Calculated properties

Ca4Cu4As2BiSb [Imm2, No. 44]
functional: r2SCAN meta-GGA
computed band gap Eg: 0.00 eV

Na2TlLaBr6 [R3]
functional: r2SCAN+rVV10
E_f: -1.78 eV/atom

Ag5In2Sn [I4/mmm, No. 139]
functional: r2SCAN meta-GGA
interband part of Im ε(ω) at a photon energy of 3 eV: 6.9
interband part of Im ε(ω) at a photon energy of 5 eV: 2.8

Mo3Au5 [Cmmm, No. 65]
functional: PBEsol+DMFT
maximum long-time d-shell magnetic moment in the paramagnetic phase: 0.472 Bohr magnetons
largest equal-time local magnetic moment of any d shell: 1.906 Bohr magnetons
mass enhancement factor: 1.250

barium hydroxide bromide [P6_3mc, No. 186]
functional: r2SCAN + SOC
spin splitting of the valence band: 0.00 meV
conduction-band spin splitting: 0.00 meV

Ba2MgP2 [Cmc2_1, No. 36], holes
functional: HSE06 + SOC
(PF/τ)_max (300 K, abs(S) ≥ 100 μV/K): 4.4 ×10¹⁰ W/(m K² s)

La3SnTe2 [C2/c, No. 15]
functional: r2SCAN+rVV10
modulus of rigidity: 31 GPa
modulus of elasticity in tension: 78 GPa

Sr2B2S5 [P1, No. 1]
functional: r2SCAN+rVV10 and r2SCAN
remark: signs depend on the cell's orientation
piezoelectric strain coefficient d31: 8.8 pC/N
piezoelectric strain coefficient d32: -5.8 pC/N
piezoelectric strain coefficient d33: -6.3 pC/N
piezoelectric strain coefficient d34: -2.5 pC/N
piezoelectric strain coefficient d35: -4.8 pC/N
piezoelectric strain coefficient d36: -7.8 pC/N

Sm4Fe3B6 [C2/m, No. 12]
functional: r2SCAN meta-GGA
average net Bader charge per Sm atom: 1.17 e
average net Bader charge per Fe atom: -0.38 e
average net Bader charge per B atom: -0.59 e

C26H24N6O8 [P-1]
functional: r2SCAN+rVV10
nearest-neighbour bond length d(H–N): 1.04 Å
nearest-neighbour bond length d(C–H): 1.08 Å
nearest-neighbour bond length d(O–N): 1.23 Å
nearest-neighbour bond length d(C–O): 1.26 Å
nearest-neighbour bond length d(C–N): 1.32 Å
dNN(C–C): 1.39 Å

La3MgAlS7 [P6_3, No. 173], temperature: 600 K
functional: r2SCAN meta-GGA
frequency at which the normalised accumulated lattice thermal conductivity reaches 50%: 37 cm^-1
frequency at which the normalised accumulated lattice thermal conductivity reaches 90%: 128 cm^-1

CaZn4Se5 [I-4m2, No. 119]
functional: r2SCAN+rVV10
direction-averaged hole mass mh (harmonic mean): 0.727 m0

MgLa4Zn [P4/mmm, No. 123]
functional: r2SCAN+SOC
average DOS within approximately ±0.4 eV of the Fermi level: 1.151 states/eV per atom

a-Al0.75Hf0.25O1.35N0.18
functional: r2SCAN+rVV10
remark: a learned potential made the glass; this method failed its lab check; its conductivities tend to be low
Allen–Feldman thermal conductivity κAF at 300 K: 1.04 W/m·K
thermal diffusivity a (T = 300 K): 0.421 mm²/s

Tl2PbRuF8 [P2/m, No. 10]
functional: r2SCAN meta-GGA
critical temperature for antiferromagnetic order: 6.8 K
T_ord (mean field): 12 K
Curie–Weiss θ: -12 K
magnon band width: 3.3 meV
maximum magnon velocity v_max: 2.8 km/s
lowest magnon velocity: 0.60 km/s

Cs2U(PO4)2 [P-3m1, No. 164]
functional: r2SCAN+U
U magnetic moment: 1.69 Bohr magnetons